Task: estimate the HSE06+SOC result for electrons in Ga2SiTe in I-42d.
Answer: S at carrier concentration 1e+18 cm⁻³ and T = 300 K -533 uV/K, S at carrier concentration 1e+19 cm⁻³ and T = 300 K -340 uV/K, S at carrier concentration 1e+20 cm⁻³ and T = 300 K -168 uV/K and S at carrier concentration 1e+21 cm⁻³ and T = 300 K -52 uV/K

Task: estimate the HSE06+D3 result for bcc elemental tantalum.
Answer: Debye temperature θ_D 279 K
As measured, Ta (Im-3m) has a Debye temperature of 247 K (extrapolated to infinite temperature).